Simulation summary

formula, space group, system, functional, remark, result
triclinic PdTe₂Se, "P1̄, No. 2", -, r2SCAN+rVV10, -, N(E_F) with SOC 0.32 per eV per atom
triclinic scandium zirconate, "P1̄, No. 2", -, r2SCAN, -, electron effective mass along an axis tilted 16 degrees from [011̄] 3.6 m_0; electron effective mass along an axis tilted 25 degrees from [11̄1̄] 5.8 m_0; electron effective mass at 12° from the normal to the bc plane 9.7 m_0
orthorhombic NaSrMg₂F₇, "Imma, No. 74", -, HSE06, -, calculated band-gap energy 8.8 eV
tetragonal VPd₅Au₂, "I4/mmm, No. 139", "neutral antisite Pd on the vanadium sublattice, simulation box of 32 atoms", r2SCAN+D3(BJ), "doubtful: a missing or small moment may come from starting with too little spin, or none", density of electronic states g(E) within roughly 0.4 eV on either side of the Fermi level 0.814 states/eV per atom
tetragonal ScPd₆Au, "P4/mmm, No. 123", -, r2SCAN, -, shear elastic modulus 51.1 GPa; Young modulus 139 GPa; Poisson's ratio (μ) 0.36; density 11.7 g/cm³; bulk modulus of elasticity 168 GPa; universal anisotropy factor A_U 1.7
Co3Pt2, P-3m1, -0.75% biaxial strain in the (0001) plane, PBEsol, doubtful, magnetization M 1.1 Bohr magnetons per atom
monoclinic K₂PuHfTe₄, "P2/m, No. 10", -, r2SCAN+rVV10, -, Drude plasma energy ħΩ_p 1.51 eV; square root of the mean-square Fermi velocity 2.45 ×10⁵ m/s; electrical resistivity times electron MFP 59.7 ×10⁻¹⁶ Ω m²; lowest plasma frequency ω_p 0.35 eV; ħω_p (max) 1.97 eV; ρλ along the most favorable axis 36.9 ×10⁻¹⁶ Ω m²
orthorhombic thorium ditelluride, "Pnma, No. 62", -, HSE06 with spin-orbit coupling, -, calculated band-gap energy 0.2 eV
rhombohedral FrTlBr₂, "R3̄m, No. 166", -, r2SCAN+rVV10, -, Tl–Br nearest-neighbor distance 3.35 Å; Fr–Br nearest-neighbor distance 3.63 Å
trigonal BaOsGeO₆, "P312, No. 149", -, PBEsol, -, V/N 14 A^3/atom
rhombohedral Hf₂NbMo₃, "R3̄m, No. 166", -, r2SCAN, -, ΔH_f -0.1 eV atom⁻¹
half-Heusler ErAuSn, F-43m, -, SCAN+rVV10, -, density of electronic states g(E) within roughly 0.4 eV on either side of the Fermi level 1.344 states/eV per atom; spin polarization near E_F -94.41 %; highest spin magnetic moment among all atomic sites 3.015 Bohr magnetons
Ho2Ni2Cd3, Cmmm, -, r2SCAN, -, density 9.23 g/cm³; energy relative to competing phases 17 meV atom⁻¹; DOS at the Fermi level 0.49 per eV per atom
tetragonal SrPtGa₃, "I4mm, No. 107", -, r2SCAN, -, single-crystal elastic constant C11 121 GPa; single-crystal elastic constant C12 35.1 GPa; single-crystal elastic constant C13 66.9 GPa; single-crystal elastic constant C33 132 GPa; single-crystal elastic constant C44 36.7 GPa; single-crystal elastic constant C66 28.1 GPa
triclinic ZnIn₂Te₃Se, "P1, No. 1", "Li substituting for Zn, growth conditions most conducive to defect formation", r2SCAN+rVV10 with HSE06 band edges, -, E_form at the VBM (q = 0) 1.09 eV; E_form at the VBM (q = -1) 1.14 eV
tetragonal oxygen difluoride, "I4₁/amd, No. 141", under 2 GPa pressure, HSE06+D3, doubtful: two programs disagree under rVV10, calculated E_g (direct) 6.001 eV
rhombohedral Sr₂BiIrO₆(0001) slab, "R3̄, No. 148", "top layer half a layer of Bi, then Sr, from the bulk band edges", r2SCAN, -, surface electron affinity χ 3.1 eV
non-crystalline Ti₀.₅₁Ta₀.₂₄Te₀.₂₅Ox, -, -, r2SCAN+rVV10, a learned potential made the glass; this method failed its lab check; its conductivities tend to be low, κ_AF(600 K) 0.962 W/m·K
hexagonal cadmium monosulfide, "P6₃mc, No. 186", "S self-interstitial, growth conditions most conducive to defect formation", r2SCAN+rVV10 with HSE06 band edges, -, E_form at the VBM (q = +2) 0.65 eV; E_form at the VBM (q = +1) 0.91 eV; E_form at the VBM (q = 0) 1.52 eV; E_form at the VBM (q = -2) 5.97 eV
tetragonal Nb₂Co₂GaBi, "I4̄2d, No. 122", at T = 300 K, r2SCAN, -, lattice contribution to the thermal conductivity along a within one grain of size 100 nm 8.1 W/m·K; lattice contribution to the thermal conductivity along b within one grain of size 100 nm 8.1 W/m·K; lattice contribution to the thermal conductivity along c within one grain of size 100 nm 5.3 W/m·K
Au(111) coating on MnP-type PtSi(111), -, -, r2SCAN+rVV10, -, ideal work of separation (W_sep) 2.44 J m⁻²; work of adhesion (lesser of the work of separation and twice the metal surface energy) 2.44 J m⁻²; separation between the metal and substrate slabs 1.73 Å
KSrPS4, Pnma, -, r2SCAN+rVV10, without LO-TO splitting, ω_max(Γ) 587 cm^-1
monoclinic Ti₅MoC₆(101̄) slab, "C2/m, No. 12", "top layer Ti₅MoC₆, then Ti₅MoC₆", r2SCAN, -, surface energy per unit area 1.6 J m⁻²
orthorhombic CdZnInOF₅, "Pna2₁, No. 33", -, r2SCAN+rVV10, or more, hole effective mass in the heaviest direction 50 m_0
monoclinic Zn₃Se₂S, "Cc, No. 9", F substituting for S, r2SCAN with HSE06 band edges, -, zero-phonon line for hole capture in charge state -1 1.73 eV; structural relaxation energy after a defect of charge -1 captures a hole 0.72 eV; peak emission energy E_em for hole capture at charge -1 (if radiative) 1.01 eV; full width at half maximum of the emission band at 300 K for hole capture at charge -1 0.47 eV
ZrTiPt2Si2, P-4m2, -2.4% biaxial strain in the (100) plane, PBEsol, -, E_strained − E_unstrained 20.08 meV atom⁻¹; direction-averaged in-plane stress σ_ip (positive for tension) -7.882 GPa
Sr2Au12Zn5, R-3m, -, r2SCAN, -, electric field gradient V_zz at Sr 5.18 ×10²¹ V/m²; asymmetry parameter η of the Sr EFG tensor 0.00; magnitude of e²qQ/h at the Sr site 38.2 MHz; highest Sr NQR frequency 6.37 MHz
tetragonal AuInS₂, "I4̄2m, No. 121", -, r2SCAN+rVV10, -, single-crystal elastic constant C11 43.1 GPa; single-crystal elastic constant C12 38.8 GPa; single-crystal elastic constant C13 12.5 GPa; single-crystal elastic constant C33 44.5 GPa; single-crystal elastic constant C44 1.9 GPa; single-crystal elastic constant C66 44.0 GPa
monoclinic Pd₂ZnAl₈, "C2/m, No. 12", -, r2SCAN, "metallic, and in good metals electrons carry most of the heat", K/μ 1.89; compressional wave velocity 6.29 km s⁻¹; shear-wave speed c_s 3.50 km s⁻¹; average sound speed v_avg 3.90 km s⁻¹; T_D 463 K; lower limit of lattice thermal conductivity 1.2 W/m·K
monoclinic Zr₂TaTe₆, "C2/m, No. 12", -, r2SCAN, -, shear elastic modulus 16 GPa; Young modulus 38 GPa
triclinic Tm₄B₃C₄, "P1̄, No. 2", -, r2SCAN, -, λ_dip (reflectance) 460 nm; R_min at the reflectivity dip 28 %
monoclinic La₄ZnIn, "C2/m, No. 12", -, r2SCAN, -, Drude plasma energy ħΩ_p 3.44 eV; square root of the mean-square Fermi velocity 4.34 ×10⁵ m/s; electrical resistivity times electron MFP 19.4 ×10⁻¹⁶ Ω m²; lowest plasma frequency ω_p 2.86 eV; ħω_p (max) 3.73 eV; ρλ along the most favorable axis 16.4 ×10⁻¹⁶ Ω m²